{"compound": "body-centered cubic vanadium", "method": "PET-MAD-S 1.6 (machine-learned potential)", "unit cell volume [Å³]": 26.94, "number of atoms in the cell": 2}
{"compound": "AgSnSeI", "space_group": "P3m1", "method": "r²SCAN", "unit cell volume (Z = 1) [Å³]": 129.6, "volume per atom [Å³]": 32.40}
{"compound": "Mn4PdNi", "space_group": "Amm2", "method": "MACE-MPA-0 (machine-learned potential)", "unit cell volume (Z = 2) [Å³]": 147.0, "volume per atom [Å³]": 12.25}
{"compound": "CdGeN2 (cadmium germanium nitride)", "space_group": "R-3m", "method": "revTPSS", "unit cell volume (hexagonal axes) [Å³]": 195.7, "number of atoms in the cell": 12}
{"compound": "BaP", "space_group": "Immm", "method": "r²SCAN", "unit cell volume (Z = 4) [Å³]": 281.9, "volume per atom [Å³]": 35.23}
{"compound": "ScZnGaAl", "space_group": "Pmmm", "method": "SevenNet-l3i5 (machine-learned potential)", "unit cell volume [Å³]": 67.83, "number of formula units Z": 1}
{"compound": "BAl3SbAs3", "space_group": "P3m1", "method": "PBEsol", "unit cell volume (8 atoms) [Å³]": 175.7, "volume per atom [Å³]": 21.97}
{"compound": "SnSi3S4Te4", "space_group": "P1", "method": "rev-vdW-DF2", "unit cell volume [Å³]": 356.7, "number of formula units Z": 1}
{"compound": "PbSnS2", "space_group": "Pmc21", "method": "rev-vdW-DF2", "unit cell volume [Å³]": 207.0, "number of formula units Z": 2}
{"compound": "WReS3Br", "space_group": "P-1", "method": "r2SCAN+rVV10", "unit cell volume [Å³]": 472.6, "number of formula units Z": 4, "volume per atom [Å³]": 19.69}
{"compound": "Cs2GeF6 (cesium hexafluorogermanate)", "space_group": "P-3m1", "method": "LDA", "unit cell volume [Å³]": 146.8, "number of formula units Z": 1}
{"compound": "C12H16Cl4N2O6Pt", "space_group": "P-1", "method": "rVV10", "unit cell volume (41 atoms) [Å³]": 454.0, "volume per atom [Å³]": 11.07}
{"compound": "Rb6CdBr8F32", "space_group": "P422", "method": "r2SCAN+rVV10", "unit cell volume [Å³]": 857.8, "number of formula units Z": 1}
{"compound": "SnGe2SeTe2", "space_group": "Cm", "method": "LDA", "unit cell volume [Å³]": 313.5, "number of formula units Z": 2, "volume per atom [Å³]": 26.13}
{"compound": "A15 trimolybdenum silicide", "space_group": "Pm-3n", "method": "HSE06", "unit cell volume (8 atoms) [Å³]": 114.7}
{"compound": "Al2PAs", "space_group": "Pmn21", "method": "GFN1-xTB (tight binding)", "unit cell volume [Å³]": 343.1, "number of formula units Z": 4}